Ba2Ag2O2Se (space group No. 71) was studied in OFR2, where its volume of the conventional unit cell (Z = 2) equals 294.9 Å³ and its volume per atom equals 21.07 Å³.